hafnium titanium nitride HfTi5N6 (C2/m) by DFT-r2SCAN → maximum ρλ over the transport axes 8.40 ×10⁻¹⁶ Ω m²
Ba3P2O2S6 (P-3m1) by r2SCAN with spin–orbit coupling → spin-splitting energy ΔE (VB) 0.00 meV, linear spin-splitting coefficient for holes 0.00 eV Å, conduction-band spin splitting 0.00 meV, conduction-band spin-splitting coefficient α 0.00 eV Å
magnesium chromium oxide MgCrO4 (P21/c), in the unit cell of MgMoO4 by PET-MAD-S 1.6 (machine-learned potential) → min. optical phonon freq. at Γ (imag. as negative) 42.47 cm⁻¹
CaBiPuO6 (P-31c) by DFT-HSE06 → calculated min. direct gap 2.70 eV
rubidium silver mercury chloride Rb3AgHg2Cl8 (P-3m1) by DFT-HSE06 → calculated min. direct gap 2.64 eV, calculated band gap including spin-orbit coupling 2.58 eV, calculated minimum vertical band gap in the presence of SOC 2.58 eV
ZrHf (25% Hf) (P63/mmc), random-alloy phase by DFT-r2SCAN → V/N 23 Å^3/atom
bismuth indium telluride Bi2InTe4 (R-3m) by r2SCAN+rVV10 → geometric thickness of one layer (without vdW radii) 11.28 angstrom, relaxation strain of the exfoliated layer -0.4 %, interlayer distance in the bulk crystal 14.32 angstrom, shortest interatomic distance between layers 3.99 angstrom
PdNi5Te6Se2 (R3m) by PET-OMat-S (machine-learned potential) → V/N 21 Å^3/atom